First-principles data

We ran r²SCAN on tetragonal intermetallic Y2Pt4In3Sn [P-4m2] and found that its bulk modulus is 119 GPa.
We ran r²SCAN on tetragonal intermetallic ZrTi2Rh [P4/mmm] and found that its bulk modulus is 134 GPa.
We ran HSE on rhombohedral indium tin antimonide (InSnSb2) [R-3m] and found that its bulk modulus is 58 GPa.
We ran r2SCAN+rVV10 on rhombohedral LiGeF3 [R3m] and found that its bulk modulus is 29 GPa.
When rhombohedral cesium bismuth sulfide (CsBiS2) [R-3m] is calculated with GGA-PBEsol, the bulk modulus is 41 GPa.
When orthorhombic KTaSb2O6 [Pmm2] is calculated with r²SCAN, the bulk modulus is 55 GPa.
When Po3TeSe8 [C2] is calculated with rVV10, the bulk modulus is 31 GPa.
When orthorhombic LiRhGeO4 [Imma] is calculated with r²SCAN, the bulk modulus is 147 GPa.
When cubic intermetallic NiGaSn [F-43m] is calculated with GGA-PBEsol, the bulk modulus is 105 GPa.
When monoclinic hafnium zirconium nitride (HfZr4N) [C2/c] is calculated with r²SCAN, the bulk modulus is 121 GPa.
We ran r²SCAN on Ruddlesden-Popper Ba2ZrO4 and found that its bulk modulus is 117 GPa.
We ran r²SCAN on rhombohedral intermetallic Y2Co3Ni [R-3m] and found that its bulk modulus is 112 GPa.
We ran r2SCAN+rVV10 on rhombohedral CaLaSeS [R3m] and found that its bulk modulus is 68 GPa.
When tetragonal intermetallic Ni3Pt4Cu [P4/mmm] is calculated with r²SCAN, the bulk modulus is 228 GPa.
We ran r²SCAN on monoclinic intermetallic Pd8Au2Tl [C2/m] and found that its bulk modulus is 166 GPa.
We ran r²SCAN on RaLaFe2O5 [P4/mmm] and found that its bulk modulus is 142 GPa.